{"compound": "Cs2HgI4", "space_group": "P21/m", "method": "r2SCAN+rVV10", "unit cell volume (Z = 2) [Å³]": 660.4, "volume per atom [Å³]": 47.17}
{"compound": "SbCoS3", "space_group": "P4mm", "method": "GGA-PBEsol", "volume of the conventional unit cell (Z = 1) [Å³]": 92.93, "volume per atom [Å³]": 18.59}
{"compound": "Zn6Hg2S7Se", "space_group": "P3m1", "method": "r²SCAN", "unit cell volume [Å³]": 343.5, "number of formula units Z": 1, "volume per atom [Å³]": 21.47}
{"compound": "SiBAsO6", "space_group": "P1", "method": "r2SCAN+rVV10", "cell volume (9 atoms) [Å³]": 96.84, "volume per atom [Å³]": 10.76}
{"compound": "PdTa5", "space_group": "Cmmm", "method": "PET-OMAD-S (machine-learned potential)", "unit cell volume (12 atoms) [Å³]": 205.1, "volume per atom [Å³]": 17.09}
{"compound": "ZrSe2", "space_group": "P2_1/m", "method": "GGA-PBEsol", "volume of the unit cell [Å³]": 135.3, "number of formula units Z": 2, "volume per atom [Å³]": 22.54}
{"compound": "VCa6O8", "space_group": "Fm-3m", "method": "r2SCAN+U", "cell volume V (Z = 4) [Å³]": 829.2, "volume per atom [Å³]": 13.82}
{"compound": "wurtzite InP", "space_group": "P63mc", "method": "GGA-PBEsol", "unit cell volume (Z = 2) [Å³]": 101.3}
{"compound": "Mg2Si2AsP3", "space_group": "C2", "method": "r²SCAN", "volume of the conventional unit cell [Å³]": 342.2, "number of atoms in the cell": 16}
{"compound": "farringtonite Mg3P2O8", "space_group": "P2_1/c", "method": "r2SCAN+rVV10", "unit cell volume (26 atoms) [Å³]": 312.8}
{"compound": "gamma''-FeN", "method": "GGA-PBE", "cell volume (8 atoms) [Å³]": 75.11}
{"compound": "SbTeS", "space_group": "C2/m", "method": "r2SCAN+rVV10", "unit cell volume (12 atoms) [Å³]": 343.9, "volume per atom [Å³]": 28.66}
{"compound": "CsSF5", "space_group": "P2_1/m", "method": "r²SCAN", "cell volume (Z = 2) [Å³]": 261.4}
{"compound": "MoIr2O7", "space_group": "P2_1/c", "method": "r2SCAN+rVV10", "volume of the unit cell [Å³]": 884.8, "number of formula units Z": 8, "volume per atom [Å³]": 11.06}
{"compound": "arsenopyrite-type RuSbS", "method": "r2SCAN+rVV10", "conventional cell volume [Å³]": 220.2, "number of atoms in the cell": 12, "volume per atom [Å³]": 18.35}
{"compound": "Cd3MgGeS6", "space_group": "Cc", "method": "HSE", "unit cell volume [Å³]": 1032, "number of atoms in the cell": 44}
{"compound": "AlPS3Se", "space_group": "P1", "method": "optB88-vdW", "volume of the conventional unit cell [Å³]": 140.0, "number of atoms in the cell": 6, "volume per atom [Å³]": 23.33}
{"compound": "ZrPtPdMg", "space_group": "F-43m", "method": "r²SCAN", "unit-cell volume (16 atoms) [Å³]": 276.0, "volume per atom [Å³]": 17.25}
{"compound": "Nb2As", "space_group": "I4/mmm", "method": "r²SCAN", "volume of the unit cell (12 atoms) [Å³]": 206.8}
{"compound": "Zr5Si2Te2", "space_group": "Cmce", "method": "r²SCAN", "volume of the unit cell (Z = 4) [Å³]": 755.6}
{"compound": "Mg3NBi", "space_group": "Pm-3m", "method": "r²SCAN", "unit-cell volume (Z = 1) [Å³]": 84.94}
{"compound": "Y6In2O", "space_group": "Fm-3m", "method": "r2SCAN+rVV10", "cell volume V (36 atoms) [Å³]": 900.0}
{"compound": "CuHg(SeO3)2", "space_group": "P21/c", "method": "revTPSS", "unit cell volume (40 atoms) [Å³]": 602.0, "volume per atom [Å³]": 15.05}
{"compound": "Ca4Ni13C4", "space_group": "Cmmm", "method": "r²SCAN", "unit cell volume (Z = 2) [Å³]": 534.2}
{"compound": "AgGaO2", "space_group": "Pna21", "method": "GGA-PBEsol", "cell volume (Z = 4) [Å³]": 214.7}
{"compound": "Mn2LaO6", "space_group": "P-31m", "method": "r2SCAN+U", "cell volume (Z = 1) [Å³]": 109.9}
{"compound": "kyawthuite (BiSbO4)", "space_group": "C2/c", "method": "r2SCANh", "unit-cell volume [Å³]": 320.4, "number of formula units Z": 4}
{"compound": "AlCd2AsS2", "space_group": "R3m", "method": "r2SCAN+rVV10", "volume of the conventional unit cell (hexagonal axes) [Å³]": 444.4, "number of formula units Z": 3, "volume per atom [Å³]": 24.69}
{"compound": "Rh2YEr", "space_group": "Fm-3m", "method": "r²SCAN", "volume of the conventional unit cell [Å³]": 312.5, "number of formula units Z": 4}
{"compound": "C12H6S6", "space_group": "C2/c", "method": "HSE06+D3(BJ)", "volume of the unit cell [Å³]": 1300, "number of atoms in the cell": 96}
{"compound": "Hg2AlIn3Te8", "space_group": "C2", "method": "MACE-MPA-0+D3(BJ) (machine-learned potential)", "volume of the unit cell [Å³]": 961.1, "number of formula units Z": 2}
{"compound": "AgGeTaO5", "space_group": "C2/c", "method": "r²SCAN", "volume of the conventional unit cell (32 atoms) [Å³]": 420.8}